Computed values

PBE+D3(BJ) run on tetragonal hafnium silicon telluride [No. 129] finished: unit cell volume (Z = 2) = 124.5 Å³
DFT-r2SCAN run on monoclinic Cu₈Al₂Si (copper aluminum silicide) [No. 12] finished: volume of the unit cell (22 atoms) = 263.8 Å³, volume per atom = 11.99 Å³
r2SCAN+rVV10 run on trigonal K₃Nb₃Si₂O₁₃ [No. 159] finished: cell volume V = 564.9 Å³, number of formula units Z = 2, volume per atom = 13.45 Å³
rVV10 run on monoclinic AlGaTe₂ (aluminum gallium telluride) [No. 8] finished: volume of the unit cell = 761.2 Å³, number of formula units Z = 6
DFT-PBE run on orthorhombic ordered WGe₀.₅Si₀.₅O₄ [No. 35] (remark: doubtful: this method may have relaxed the cell to another structure than the given one) finished: cell volume = 261.5 Å³, number of atoms in the cell = 24
r2SCAN+rVV10 run on pašavaite (Pd₃Pb₂Te₂) finished: volume of the unit cell = 330.7 Å³, number of atoms in the cell = 14, volume per atom = 23.62 Å³
DFT-HSE06 run on rhombohedral LaNiZnSi (lanthanum nickel zinc silicide) [No. 160] finished: volume of the unit cell (hexagonal axes, Z = 3) = 228.2 Å³, volume per atom = 19.02 Å³
DFT-HSE06 run on monoclinic intermetallic Mg₄Pd₆SnPb [No. 12] finished: cell volume V = 402.9 Å³, number of atoms in the cell = 24
DFT-HSE06 run on tetragonal Cd₄SnTe₅ (cadmium tin telluride) [No. 139] finished: volume of the conventional unit cell (Z = 2) = 574.0 Å³
DFT-PBEsol run on RuB2 [Pmmn] finished: unit-cell volume = 53.07 Å³, number of formula units Z = 2, volume per atom = 8.845 Å³
PET-MAD-S 1.6 (machine-learned potential) run on tetragonal In₂PAs [No. 115] finished: volume of the conventional unit cell = 108.2 Å³, number of formula units Z = 1
DFT-HSE06 run on tetragonal Rb₂MgCl₂I₂ [No. 139] finished: volume of the conventional unit cell (14 atoms) = 487.0 Å³, volume per atom = 34.78 Å³
DFT-PBEsol run on orthorhombic ordered PdGe₁.₅Si₀.₅ [No. 39] finished: unit-cell volume (24 atoms) = 400.2 Å³
r2SCAN+D3(BJ) run on cubic helium [No. 225] (remark: doubtful: two programs disagree under rVV10) finished: unit cell volume (4 atoms) = 160.7 Å³
DFT-r2SCAN run on monoclinic Sc₂AsTe [No. 12] finished: unit cell volume (Z = 2) = 183.5 Å³, volume per atom = 22.94 Å³
DFT-r2SCAN run on monoclinic Cs₂Tl₂PtO₆ (cesium thallium platinum oxide) [No. 12] finished: conventional cell volume = 403.0 Å³, number of formula units Z = 2
DFT-PBEsol run on HfZr2N4 [Cm] finished: cell volume V = 184.9 Å³, number of atoms in the cell = 14, volume per atom = 13.21 Å³
DFT-r2SCAN run on cubic MnFeCoSi (manganese iron cobalt silicide) [No. 216] finished: volume of the unit cell = 172.2 Å³, number of formula units Z = 4
DFT-PBEsol run on hexagonal ZrTaSi (zirconium tantalum silicide) [No. 189] finished: unit cell volume = 157.8 Å³, number of atoms in the cell = 9
DFT-r2SCAN run on Mg2NiPdO6 [R3] finished: cell volume V (hexagonal axes, Z = 3) = 296.5 Å³
rVV10 run on trigonal Ta₃V₂CN₄ [No. 156] finished: unit cell volume = 104.3 Å³, number of atoms in the cell = 10
DFT-r2SCAN run on BaCuSb [P-6m2] finished: cell volume = 87.64 Å³, number of formula units Z = 1
DFT-PBEsol run on trigonal Pb₃S₂Se [No. 164] finished: cell volume = 159.3 Å³, number of atoms in the cell = 6, volume per atom = 26.55 Å³
r2SCAN+rVV10 run on orthorhombic K₃TlNbO₃F₃ [No. 39] finished: volume of the unit cell = 747.1 Å³, number of formula units Z = 4